Crystal; Symmetry; Theory; Result
Ti3Ir2Ga3; No. 189; DFT (r2SCAN); "mean net atomic charge of Ti from Bader analysis 1.46 e; mean net atomic charge of Ir from Bader analysis -1.75 e; mean net atomic charge of Ga from Bader analysis -0.29 e"
Y2Ag; No. 62; DFT (r2SCAN); "mean net atomic charge of Y from Bader analysis 1.32 e; mean net atomic charge of Ag from Bader analysis -2.65 e"
Y2Pt3AuGe4; No. 115; DFT (r2SCAN); "mean net atomic charge of Y from Bader analysis 1.82 e; mean net atomic charge of Pt from Bader analysis -1.29 e; mean net atomic charge of Au from Bader analysis -0.77 e; mean net atomic charge of Ge from Bader analysis 0.25 e"
Ni13Ga2; No. 2; DFT (r2SCAN); "mean net atomic charge of Ni from Bader analysis -0.06 e; mean net atomic charge of Ga from Bader analysis 0.41 e"
Rb4Mg3VF12; No. 229; r²SCAN+U; "mean net atomic charge of Rb from Bader analysis 0.89 e; mean net atomic charge of Mg from Bader analysis 1.80 e; mean net atomic charge of V from Bader analysis 1.62 e; mean net atomic charge of F from Bader analysis -0.88 e"
Tl3Cd2PaSe6; No. 12; r²SCAN+rVV10; "mean net atomic charge of Tl from Bader analysis 0.55 e; mean net atomic charge of Cd from Bader analysis 0.89 e; mean net atomic charge of Pa from Bader analysis 2.17 e; mean net atomic charge of Se from Bader analysis -0.94 e"
SnSe; No. 107; r²SCAN+rVV10; "mean net atomic charge of Sn from Bader analysis 0.91 e; mean net atomic charge of Se from Bader analysis -0.91 e"
PdPtCuAl; Pmmm; DFT (r2SCAN); "mean net atomic charge of Pd from Bader analysis -0.77 e; mean net atomic charge of Pt from Bader analysis -1.44 e; mean net atomic charge of Cu from Bader analysis 0.20 e; mean net atomic charge of Al from Bader analysis 2.01 e"
Nb2Co7; No. 69; DFT (r2SCAN); "mean net atomic charge of Nb from Bader analysis 1.20 e; mean net atomic charge of Co from Bader analysis -0.34 e"
Sc2V3Ge4; No. 62; DFT (r2SCAN); "mean net atomic charge of Sc from Bader analysis 1.50 e; mean net atomic charge of V from Bader analysis 0.84 e; mean net atomic charge of Ge from Bader analysis -1.38 e"
Ni5Pd7; No. 12; DFT (r2SCAN); "mean net atomic charge of Ni from Bader analysis 0.28 e; mean net atomic charge of Pd from Bader analysis -0.20 e"
C8H22I4N2Pb; No. 14; r²SCAN+rVV10; "mean net atomic charge of N from Bader analysis -1.12 e; mean net atomic charge of H from Bader analysis 0.14 e; mean net atomic charge of Pb from Bader analysis 1.01 e; mean net atomic charge of C from Bader analysis 0.09 e; mean net atomic charge of I from Bader analysis -0.62 e"
ScTa2B6; P6/mmm; DFT (r2SCAN); "mean net atomic charge of Sc from Bader analysis 1.51 e; mean net atomic charge of Ta from Bader analysis 1.53 e; mean net atomic charge of B from Bader analysis -0.76 e"
KAgPuTeSe2; P21/m; r²SCAN+rVV10; "mean net atomic charge of K from Bader analysis 0.81 e; mean net atomic charge of Ag from Bader analysis 0.09 e; mean net atomic charge of Pu from Bader analysis 1.77 e; mean net atomic charge of Te from Bader analysis -0.55 e; mean net atomic charge of Se from Bader analysis -1.06 e"
Sr3RhZn3; No. 12; DFT (r2SCAN); "mean net atomic charge of Sr from Bader analysis 1.26 e; mean net atomic charge of Rh from Bader analysis -1.39 e; mean net atomic charge of Zn from Bader analysis -0.79 e"
Ba3LaInW2O12; No. 160; DFT (r2SCAN); "mean net atomic charge of Ba from Bader analysis 1.60 e; mean net atomic charge of La from Bader analysis 2.25 e; mean net atomic charge of In from Bader analysis 2.00 e; mean net atomic charge of W from Bader analysis 3.10 e; mean net atomic charge of O from Bader analysis -1.27 e"
ordered Hf1.5Ti1.5In; No. 71; DFT (r2SCAN); "mean net atomic charge of Hf from Bader analysis 0.02 e; mean net atomic charge of Ti from Bader analysis 0.55 e; mean net atomic charge of In from Bader analysis -0.85 e"
Cu2FeSe4; No. 74; DFT (r2SCAN); "mean net atomic charge of Cu from Bader analysis 0.52 e; mean net atomic charge of Fe from Bader analysis 1.02 e; mean net atomic charge of Se from Bader analysis -0.51 e"
Mg5ZnO6; No. 12; DFT (r2SCAN); "mean net atomic charge of Mg from Bader analysis 1.75 e; mean net atomic charge of Zn from Bader analysis 1.30 e; mean net atomic charge of O from Bader analysis -1.67 e"
Ca2MgAg3Al4; No. 115; DFT (r2SCAN); "mean net atomic charge of Ca from Bader analysis 1.39 e; mean net atomic charge of Mg from Bader analysis 1.44 e; mean net atomic charge of Ag from Bader analysis -1.89 e; mean net atomic charge of Al from Bader analysis 0.36 e"
FeP4O11; No. 14; r²SCAN+U; "mean net atomic charge of Fe from Bader analysis 1.64 e; mean net atomic charge of P from Bader analysis 3.87 e; mean net atomic charge of O from Bader analysis -1.56 e"
Ta8Au; No. 139; DFT (r2SCAN); "mean net atomic charge of Ta from Bader analysis 0.20 e; mean net atomic charge of Au from Bader analysis -1.58 e"
BiCu3Se4; No. 31; DFT (r2SCAN); "mean net atomic charge of Bi from Bader analysis 1.03 e; mean net atomic charge of Cu from Bader analysis 0.46 e; mean net atomic charge of Se from Bader analysis -0.60 e"
C20H20Cl2MnN4O2; P-1; r²SCAN+rVV10; "mean net atomic charge of N from Bader analysis -1.34 e; mean net atomic charge of H from Bader analysis 0.19 e; mean net atomic charge of Mn from Bader analysis 1.52 e; mean net atomic charge of C from Bader analysis 0.20 e; mean net atomic charge of O from Bader analysis -1.28 e; mean net atomic charge of Cl from Bader analysis -0.77 e"
Ge(BF4)2; No. 5; r²SCAN+rVV10; "mean net atomic charge of Ge from Bader analysis 1.62 e; mean net atomic charge of B from Bader analysis 2.52 e; mean net atomic charge of F from Bader analysis -0.83 e"
Mg4Pd2PtAg; No. 166; DFT (r2SCAN); "mean net atomic charge of Mg from Bader analysis 1.59 e; mean net atomic charge of Pd from Bader analysis -1.50 e; mean net atomic charge of Pt from Bader analysis -2.19 e; mean net atomic charge of Ag from Bader analysis -1.18 e"
In3NpF7; No. 8; r²SCAN+U; "mean net atomic charge of In from Bader analysis 0.90 e; mean net atomic charge of Np from Bader analysis 2.78 e; mean net atomic charge of F from Bader analysis -0.78 e"
Ni2Rh4IrPt2; No. 12; DFT (r2SCAN); "mean net atomic charge of Ni from Bader analysis 0.32 e; mean net atomic charge of Rh from Bader analysis 0.02 e; mean net atomic charge of Ir from Bader analysis -0.09 e; mean net atomic charge of Pt from Bader analysis -0.31 e"
Gd(SO4)Cl; No. 14; DFT (r2SCAN); "mean net atomic charge of Gd from Bader analysis 2.29 e; mean net atomic charge of S from Bader analysis 4.13 e; mean net atomic charge of Cl from Bader analysis -0.73 e; mean net atomic charge of O from Bader analysis -1.43 e"
CaY2Ag3; No. 123; DFT (r2SCAN); "mean net atomic charge of Ca from Bader analysis 1.33 e; mean net atomic charge of Y from Bader analysis 1.60 e; mean net atomic charge of Ag from Bader analysis -1.51 e"
Y2Ni4Ga3Ge; No. 115; DFT (r2SCAN); "mean net atomic charge of Y from Bader analysis 1.75 e; mean net atomic charge of Ni from Bader analysis -0.66 e; mean net atomic charge of Ga from Bader analysis -0.17 e; mean net atomic charge of Ge from Bader analysis -0.37 e"
AgIn8Bi2; No. 12; DFT (r2SCAN); "mean net atomic charge of Ag from Bader analysis -0.41 e; mean net atomic charge of In from Bader analysis 0.14 e; mean net atomic charge of Bi from Bader analysis -0.37 e"